DFT results

r²SCAN run on Ba2Zn(BO3)2 [C2/m] finished: electron polaron coupling constant α = 2.67, stabilisation energy of the electron polaron = 140 meV, m*_pol (electron) = 0.87 m0, hole Fröhlich coupling constant = 4.99, polaron binding energy for holes = 264 meV, averaged LO-phonon energy ELO = 51 meV
r²SCAN run on Li2In2SiS6 [Cc] finished: electron polaron coupling constant α = 1.37, stabilisation energy of the electron polaron = 48 meV, m*_pol (electron) = 0.54 m0, hole Fröhlich coupling constant = 2.27, polaron binding energy for holes = 82 meV, polaron-renormalized hole effective mass = 1.8 m0
r²SCAN run on dilithium peroxide [P-6m2] finished: electron polaron coupling constant α = 3.97, stabilisation energy of the electron polaron = 303 meV, hole Fröhlich coupling constant = 5.52, averaged LO-phonon energy ELO = 71 meV
r²SCAN run on Cd2Si2As3P [C2] finished: electron polaron coupling constant α = 0.137, stabilisation energy of the electron polaron = 4.2 meV, m*_pol (electron) = 0.14 m0, hole Fröhlich coupling constant = 0.194, polaron binding energy for holes = 5.8 meV, polaron-renormalized hole effective mass = 0.22 m0
r2SCAN+rVV10 and r2SCAN run on BAsO3 [P21/c] finished: electron polaron coupling constant α = 2.22, stabilisation energy of the electron polaron = 179 meV, m*_pol (electron) = 1.8 m0, hole Fröhlich coupling constant = 3.72, polaron binding energy for holes = 302 meV, polaron-renormalized hole effective mass = 7.3 m0
r2SCAN+rVV10 and r2SCAN run on K2P2S6 [Immm] finished: electron polaron coupling constant α = 2.71, stabilisation energy of the electron polaron = 57 meV, m*_pol (electron) = 1.3 m0, hole Fröhlich coupling constant = 3.40, polaron binding energy for holes = 72 meV, averaged LO-phonon energy ELO = 21 meV
r²SCAN run on Sr2As6O11 [P1] finished: electron polaron coupling constant α = 5.88, hole Fröhlich coupling constant = 5.60, averaged LO-phonon energy ELO = 45 meV
r²SCAN run on BaNbSbO6 [P-31c] finished: electron polaron coupling constant α = 4.28, stabilisation energy of the electron polaron = 230 meV, hole Fröhlich coupling constant = 4.27, polaron binding energy for holes = 252 meV, polaron-renormalized hole effective mass = 4.7 m0, averaged LO-phonon energy ELO = 55 meV
r²SCAN run on ordered Ba1.5Sr0.5Si [Pmc21] finished: electron polaron coupling constant α = 0.604, stabilisation energy of the electron polaron = 14 meV, m*_pol (electron) = 0.60 m0, hole Fröhlich coupling constant = 0.762, polaron binding energy for holes = 17 meV, polaron-renormalized hole effective mass = 0.91 m0
r²SCAN run on Ag6SeSF2 [P1] finished: electron polaron coupling constant α = 1.19, stabilisation energy of the electron polaron = 22 meV, m*_pol (electron) = 0.49 m0, averaged LO-phonon energy ELO = 18 meV
r²SCAN run on divanadium pentoxide [C2/m] finished: electron polaron coupling constant α = 2.75, stabilisation energy of the electron polaron = 259 meV, hole Fröhlich coupling constant = 3.34, polaron binding energy for holes = 326 meV, averaged LO-phonon energy ELO = 92 meV
r²SCAN run on LiAl(CN2)2 [Pbcn] finished: electron polaron coupling constant α = 2.71, stabilisation energy of the electron polaron = 212 meV, averaged LO-phonon energy ELO = 78 meV
r²SCAN run on SrTiSi2O7 [Cmcm] finished: electron polaron coupling constant α = 8.63, hole Fröhlich coupling constant = 5.51, averaged LO-phonon energy ELO = 61 meV
r²SCAN run on BaGe(BO3)2 [R-3] finished: electron polaron coupling constant α = 4.39, stabilisation energy of the electron polaron = 258 meV, m*_pol (electron) = 4.3 m0, hole Fröhlich coupling constant = 6.31, averaged LO-phonon energy ELO = 57 meV
r²SCAN run on Zn2GaO2N [Cmc21] finished: electron polaron coupling constant α = 0.662, stabilisation energy of the electron polaron = 48 meV, m*_pol (electron) = 0.21 m0, hole Fröhlich coupling constant = 2.07, polaron binding energy for holes = 153 meV, polaron-renormalized hole effective mass = 2.8 m0
r²SCAN run on Al4GeO8 [C2/m] finished: electron polaron coupling constant α = 1.68, stabilisation energy of the electron polaron = 163 meV, m*_pol (electron) = 0.60 m0, hole Fröhlich coupling constant = 6.09, averaged LO-phonon energy ELO = 95 meV